[WC] Cs3RbAu2P2 in Pm: cell volume V = 257.1 Å³, number of atoms in the cell = 8
[r2SCAN+rVV10] CsLiTeBr6 in P312: cell volume V = 341.0 Å³, number of formula units Z = 1
[PET-OMAD-S (machine-learned potential)] InGaAl2O6 in R-3: cell volume V (hexagonal axes, 30 atoms) = 318.0 Å³
[PET-OMAD-S (machine-learned potential)] Li6Cl2I3Br in P1: cell volume V = 314.2 Å³, number of atoms in the cell = 12
[PBEsol] InGa2P3 in R3: cell volume V (hexagonal axes) = 783.3 Å³, number of atoms in the cell = 36
[r2SCAN] Hf4AuZnC2 in P-6m2: cell volume V (8 atoms) = 130.0 Å³
[r2SCAN+U] Ba3Ni2TaO9 in Cm: cell volume V = 410.1 Å³, number of atoms in the cell = 30
[PBE] Dy5Ni2Sb in I4/mcm: cell volume V (32 atoms) = 776.0 Å³
[r2SCAN] YZrFeGe2 in C2/m: cell volume V = 363.5 Å³, number of atoms in the cell = 20
[MACE-MPA-0 (machine-learned potential)] Ti2AuCu in P4mm: cell volume V (4 atoms) = 62.59 Å³
[HSE06] lead fluoride in P31m: cell volume V (9 atoms) = 145.1 Å³, volume per atom = 16.12 Å³
[r2SCAN+rVV10] KHoSe2 in R-3m: cell volume V (hexagonal axes) = 337.3 Å³, number of atoms in the cell = 12
[PBEsol] TaNb3SbN3 in Cm: cell volume V (Z = 2) = 225.6 Å³
[r2SCAN] Ce3CoC4 in Immm: cell volume V (Z = 2) = 232.2 Å³
[r2SCAN] ZrPdCu2 in Cmcm: cell volume V = 236.2 Å³, number of atoms in the cell = 16, volume per atom = 14.76 Å³
[r2SCAN] Ba3ZrTi2O9 in P4mm: cell volume V (15 atoms) = 203.0 Å³
[LDA+U] Fr5CuO2Po in P4/mmm: cell volume V = 331.3 Å³, number of formula units Z = 1
[PBEsol] TaNiSi in F-43m: cell volume V (Z = 4) = 176.5 Å³
[PBEsol] Pt2PdNiGe4 in Pm: cell volume V (Z = 1) = 122.9 Å³, volume per atom = 15.36 Å³
[PBEsol] SiC2N4 in Pn-3m: cell volume V (14 atoms) = 298.0 Å³, volume per atom = 21.29 Å³
[PBE+D3] cesium bismuth bromide in P-3m1: cell volume V = 543.9 Å³, number of formula units Z = 1, volume per atom = 38.85 Å³
[r2SCAN] zirconium monoarsenide in R3m: cell volume V (hexagonal axes) = 245.8 Å³, number of formula units Z = 6
[PBEsol] TmTlTe2 in R-3m (remark: not the ground state): cell volume V (hexagonal axes) = 388.4 Å³, number of formula units Z = 3
[optB88-vdW] MnAu2 in I4/mmm: cell volume V (6 atoms) = 102.0 Å³
[r2SCAN] LaMgSi in Pnma: cell volume V (12 atoms) = 293.2 Å³
[HSE06] Na3La3Sn2Se8 in C2: cell volume V = 1806 Å³, number of atoms in the cell = 64, volume per atom = 28.22 Å³
[PBE] PtFe5 in Cmmm: cell volume V (Z = 2) = 151.3 Å³
[r2SCAN] YRhAs in Pnma: cell volume V (Z = 4) = 220.8 Å³, volume per atom = 18.40 Å³
[PET-OMat-S (machine-learned potential)] TiW2MoSi8 in Cmmm: cell volume V (24 atoms) = 330.1 Å³
[r2SCAN+rVV10] TaReTe4 in Pmma: cell volume V (12 atoms) = 316.1 Å³, volume per atom = 26.34 Å³
[PET-OMat-S+D3(BJ) (machine-learned potential)] Ga5P4As in I-4: cell volume V = 413.6 Å³, number of formula units Z = 2
[r2SCAN+rVV10] In2CrAsTe3 in R3m: cell volume V (hexagonal axes) = 626.6 Å³, number of formula units Z = 3